Simulation summary

DFT (r2SCAN) run on melt-quenched amorphous Fe30Co27Cr27Nb16 (remark: a learned potential made the glass; some cells are partly ordered) finished: cv (harmonic, 500 K) = 0.393 kJ/(kg K), cv (harmonic, 600 K) = 0.396 kJ/(kg K)
HSE06 with spin–orbit coupling run on GeNbRh (Pnma) finished: relaxation-time-normalized electrical conductivity of the undoped crystal parallel to the a axis at 300 K = 51 ×10¹⁸ per Ω m s, relaxation-time-normalized electrical conductivity of the undoped crystal parallel to the a axis at 600 K = 53 ×10¹⁸ per Ω m s, relaxation-time-normalized electrical conductivity of the undoped crystal parallel to the a axis at 900 K = 56 ×10¹⁸ per Ω m s, σb/τ (undoped, 300 K) = 66 ×10¹⁸ per Ω m s, σb/τ (undoped, 600 K) = 71 ×10¹⁸ per Ω m s, σb/τ (undoped, 900 K) = 79 ×10¹⁸ per Ω m s
hybrid DFT (HSE06) run on Ra4GeTe2 (I-42d) finished: theoretical electronic band gap = 0.9 eV
DFT (r2SCAN) run on CuCN2 (R-3m), -1.5% uniaxial strain along [0001] finished: avg. transverse strain εT = 0.666 %
DFT (r2SCAN) run on BiC2PbSc4 (P-6m2) finished: absorptive part ε2 of the interband dielectric function averaged from 800 to 2500 nm = 23
DFT (r2SCAN) run on Al2CuFe (Fm-3m) finished: imaginary part of the dielectric constant due to interband transitions at 3 eV = 14, imaginary part of the dielectric constant due to interband transitions at 5 eV = 8.4
r2SCAN+U run on Co2MnTi3(PO4)6 (P1) finished: formation enthalpy = -2.6 eV atom⁻¹
DFT (r2SCAN) run on AgO6ScSi2 (C2/c) finished: vibrational Helmholtz free energy at 50 K = 84 meV/atom, vibrational Helmholtz free energy at 100 K = 82 meV/atom, vibrational Helmholtz free energy at 200 K = 73 meV/atom, vibrational Helmholtz free energy at 298 K = 58 meV/atom, vibrational Helmholtz free energy at 600 K = -20 meV/atom, vibrational Helmholtz free energy at 1000 K = -177 meV/atom
DFT (r2SCAN) run on glassy Te31Si27Se23As19 (remark: a learned potential made the glass) finished: static dielectric constant = 10.186
DFT (r2SCAN) run on Pd4Pt15Ag (P4/mmm) finished: optical reflectivity R at 450 nm = 72 %, optical reflectivity R at 550 nm = 76 %, optical reflectivity R at 633 nm = 79 %, optical reflectivity R at 650 nm = 78 %
DFT (r2SCAN) run on TaGa2Al (I4/mmm), (100) surface, 7.6 Å film finished: work function φ = 4.4 eV
DFT (r2SCAN) run on Mo2N12Sc3Zr7 (C2/m) finished: calculated density = 6.80 g/cm³, cohesive energy Ec = 6.80 eV atom⁻¹, density of states at the Fermi level = 0.224 per eV per atom
DFT (r2SCAN) run on Ce3PdPt2Sn3 (P-62m) finished: D(EF) = 0.45 per eV per atom
HSE12s+SOC run on SrHfNb2O8 (C2/m) finished: electron band mass = 0.94 m_0
r2SCAN+rVV10 run on In2Se3 (R-3c) finished: u_rms,∥c(In, 298 K) = 0.130 angstrom, In RMS displacement ⊥ c at 298 K = 0.110 angstrom, u_rms,∥c(Se, 298 K) = 0.111 angstrom, Se RMS displacement ⊥ c at 298 K = 0.100 angstrom
PET-OMAD-S (machine-learned potential) run on Ca2O10SiSnTi2 (C2) finished: atomic volume = 12 Å³/atom
DFT (PBEsol) run on kesterite-type Cu2S4SnZn, -3.6% strain along the [110] axis, no transverse cell relaxation finished: theoretical electronic band gap = 0.2 eV
DFT (r2SCAN) run on Mo3Pt5 (Cmmm) finished: mean density of states in a window of roughly ±0.2 eV centred on EF = 1.026 states/eV per atom, total-energy difference E − E_P4/mmm = 115.8 meV/atom
DFT (r2SCAN) run on AcAl3B4O12 (R32) finished: B–O nearest-neighbor distance = 1.36 angstrom, Al–O nearest-neighbor distance = 1.84 angstrom, Ac–O nearest-neighbor distance = 2.47 angstrom
DFT (r2SCAN) run on MoTaTi2 (P4/mmm) finished: theoretical electronic band gap = 0.0 eV
DFT (r2SCAN) run on Ag5CuPd2 (Pbam) finished: Pd 4d PDOS at EF (states/eV/Pd atom) = 0.19, Cu 3d PDOS at EF (states/eV/Cu atom) = 0.14, Ag 4d PDOS at EF (states/eV/Ag atom) = 0.063
HSE06 with spin–orbit coupling run on Mg3Zr2TiN6 (C2/m) finished: intrinsic carrier density at 900 K = 2.8e+15 per cm³
hybrid DFT (HSE06) run on C16H10AgClN4O6 (P-1) finished: theoretical electronic band gap = 3.5 eV
r2SCAN+rVV10 with HSE06 band edges run on Cd(0001) deposited on YOF(0001) finished: Schottky barrier height for electrons = 2.62 eV